Simulation summary

formula; space group; case; experimental value; functional; remark; result
In0.75Lu1.25O3; Ia-3; random alloy; -; r²SCAN; -; heat of formation -3.08 eV per atom
CsTlBe2F8; C2/m, #12; -; -; r²SCAN+SOC; -; "valence-band spin-splitting energy 0.00 meV; spin-splitting coefficient α_VB 0.00 eV Å; SOC-induced conduction-band spin splitting 0.00 meV; conduction band spin splitting parameter α_c 0.00 eV Å"
Y11Ir4Zn9; Cmmm, #65; -; -; r²SCAN; -; DOS at E_F 0.51 per eV per atom
Rb3FeO3; C2/m, #12; -; -; r²SCAN+U; -; calculated energy band gap 2.62 eV
SnB2O3F2; P31m, #157; n-type carriers; -; r²SCAN+SOC; -; "absolute Seebeck coefficient S(T = 900 K) at doping level N = 1e+18 cm⁻³ -762 μV/K; absolute Seebeck coefficient S(T = 900 K) at doping level N = 1e+19 cm⁻³ -564 μV/K; absolute Seebeck coefficient S(T = 900 K) at doping level N = 1e+20 cm⁻³ -366 μV/K; absolute Seebeck coefficient S(T = 900 K) at doping level N = 1e+21 cm⁻³ -177 μV/K"
CsLaCdTe3; Cmcm; (010) surface; -; r²SCAN; -; VBM depth below vacuum 3.33 eV
Ti3Pd2PtIn3; P-62m; -; -; r²SCAN; -; "electronic DOS in a window of about ±0.2 eV centered on the Fermi energy 0.389 states/eV per atom; spin polarization near E_F 27.51 %; maximum atom-resolved spin moment 0.613 μ_B"
Ag2CdP2S6; C2/c, #15; 300 K; -; r²SCAN+rVV10; -; "50% thermal conductivity accumulation frequency at 100 nm grain size 36 cm^-1; 90% thermal conductivity accumulation frequency at 100 nm grain size 144 cm^-1"
CsTcF6; Fm-3m; -; -; r²SCAN; -; lowest zone-center optical phonon frequency (negative if imaginary) -28.79 cm^-1
HgBeP; P6_3/mmc, #194; -; -; GGA-PBEsol; -; average volume per atom 16.8 Å^3/atom
La4Sb2N2S; C2/m, #12; -; -; HSE06; -; calculated electronic band gap E_g with SOC included 0.00 eV
Ag2AuPSe4; I-4; -; -; r²SCAN+rVV10; -; "electron DOS effective mass 0.057 m0; N_C (300 K) 3.4e+17 per cm³; spacing of the two lowest CBs 1.85 eV; hole effective mass 0.81 m0; m_h* (DOS) 3.6 m0; VB effective density of states at room temperature 1.7e+20 per cm³"
MgAl2O4; I-4, #82; -; "MgAl2O4 (Fd-3m): cohesive energy 6.101 eV per atom; MgAl2O4 (spinel, Fd-3m): density 3.58 g/cm³"; r²SCAN; -; "calculated density 2.80 g cm⁻³; energy above the lowest-energy combination of other phases 150 meV atom⁻¹; cohesive energy (E_coh) 6.00 eV per atom"
YScAsTe; R3m, #160; -; -; r²SCAN+rVV10; -; "visible transmittance T_vis at a film thickness of 10 nm 43 %; spectral width of the hyperbolic regime 0.45 eV; mean imaginary dielectric constant ε₂ due to interband transitions at wavelengths of 800 to 2500 nm 4.9"
RbCdZrF7; Cmcm, #63; -; -; r²SCAN shifted to the HSE06 gap; -; "refractive index n along [100] at λ = 589 nm 1.50; n_b(589 nm) 1.50; index of refraction for c-polarized light (589 nm) 1.49"
MnPd7; Fm-3m, #225; -; -; r²SCAN; without LO-TO splitting; maximum zone-center phonon frequency (no LO-TO splitting) 230 cm^-1
Hg2BeTe3; Cmc21; at 300 K; -; r²SCAN+rVV10; -; "50% thermal conductivity accumulation frequency at 100 nm grain size 23 cm^-1; 90% thermal conductivity accumulation frequency at 100 nm grain size 87 cm^-1"
SrGdBi; I4/mmm, #139; -; -; GGA-PBEsol; -; "shear modulus μ 23 GPa; modulus of elasticity 56 GPa"
RhGe2; I4/mcm; -; -; r²SCAN; -; maximum ρλ over the transport axes 15.7 ×10⁻¹⁶ Ω m²
Ba2CaMoO6; C2/m, #12; -; -; r²SCAN; -; "m_e* along b 0.92 m0; electron effective mass along a direction 4° from [001] 0.94 m0; CB effective mass m_e* at 4° from the a* direction 1.1 m0"
Ca5V3O12(O2); P6_3/m, #176; -; -; r²SCAN; "In frozen waves, with the same functional and other k-points, the mode nearest to the one at 48 cm⁻¹ lies at 76, so that frequency is doubtful; In frozen waves, with the same functional and other k-points, the mode nearest to the one at 318 cm⁻¹ lies at 299, so that frequency is doubtful"; "pressure coefficient of the highest-frequency mode 2.6 cm-1/GPa; −∂ln ν/∂ln V for the topmost phonon mode 0.12; B_0 61 GPa"
ordered Pd4Te0.5S0.5; P-4, #81; +1.5% shear deformation between [110] and [001]; -; r²SCAN; -; calculated energy band gap 0.00 eV
VTc2O8; C2/m; -; -; r²SCAN+rVV10 shifted to the HSE06 gap; -; "static index of refraction (electronic only) 3.56; electronic dielectric constant 12.7; real part of the complex refractive index at 589 nm 1.68; long-wavelength birefringence 1.082; birefringence value (Δn) at λ = 589 nm 2.417; direct absorption edge (α = 1 μm⁻¹) 1.01 eV"
Pd3Ag5; Cmmm, #65; -; -; r²SCAN+rVV10; -; net spin moment 0.00 Bohr magnetons per atom